Computed values

Calculations on a statistically disordered mixed crystal of YN$_{0.233}$S$_{0.767}$ (Fm-3m) with r2SCAN yield a volume of 19.7 Å³ per atom.
Calculations on a Ti$_{4}$SiN$_{3}$(0001) slab (P6$_{3}$/mmc) (terminated by Ti over N) with r2SCAN yield a work function of 4.78 eV.